Simulation summary

Q: What does r²SCAN+U give for Ca2NiO4 (I4/mmm)?
A: The electric field gradient Vzz at Ca is -2.04 ×10²¹ V/m², the asymmetry parameter η of the Ca EFG tensor is 0.00, the modulus of the calcium nuclear quadrupole coupling e²Qq/h is 2.02 MHz, the highest ν_NQR(Ca) is 0.432 MHz, the electric field gradient Vzz at Ni is -1.49 ×10²¹ V/m² and the asymmetry parameter η of the Ni EFG tensor is 0.00.

Task: estimate the HSE result for La3BiS3 (R3c).
Answer: computed minimum vertical gap between the valence and conduction bands 0.84 eV

Task: estimate the r²SCAN result for CsPu3F9 (Amm2).
Answer: net magnetization 1.23 μB per atom

Task: estimate the r²SCAN+rVV10 result for Li7MgCu4Ge3Si (P-42m).
Answer: shear modulus 50 GPa and modulus of elasticity 122 GPa

Task: estimate the r²SCAN result for Rh4Ge3P (Pm) (remark: metallic, and in good metals electrons carry most of the heat).
Answer: Pugh ratio (K/G) 2.20, longitudinal sound velocity vL 5.59 km s⁻¹, shear wave velocity 2.98 km s⁻¹, Debye-averaged speed of sound 3.32 km s⁻¹, Debye temperature 403 K and theoretical minimum κL 1.1 W/m-K

Task: estimate the r²SCAN result for the (001) surface of Mg(OH)F (Pnma) (ending in H over half a plane of F, O and 2 Mg, from the bulk band edges).
Answer: surface electron affinity 1.13 eV

Task: estimate the r²SCAN result for LaAgCd (P-6m2).
Answer: unscreened plasma energy of the conduction electrons 3.96 eV, smallest principal Drude plasma energy ħω_p 3.56 eV, ħω of the lowest plasmon 3.83 eV, width of the transparency window above the plasmon 0.00 eV, Q_LSP (−ε′/ε″) at 633 nm 1.0 and solar absorptance of an opaque sample 34 %

Q: What does r²SCAN give for the (11-1) facet of TbNi2B2 (C2/c) (terminated by Tb over Ni)?
A: The mean in-plane tensile surface stress is 1.7 N/m.

Task: estimate the r²SCAN with HSE06 band edges result for Li vacancy in Li2O2 (C2/m) (in equilibrium with the phases into which the crystal would decompose) (remark: further charges may be stable).
Answer: formation energy with the Fermi level at midgap -0.02 eV

Q: What does r²SCAN give for TlPmMo2O8 (P4/nnc)?
A: The electron effective mass m* is 1.60 m_e.

Q: What does r²SCAN+rVV10 give for SrNi3S3 (P63/m)?
A: The computed bandgap energy is 0.00 eV.

Q: What does r²SCAN+rVV10 with HSE06 band edges give for tetragonal copper gallium telluride (110) on top of chalcopyrite copper aluminum ditelluride (110)?
A: The valence band offset ΔEv (positive if lower in the substrate) is 0.30 eV.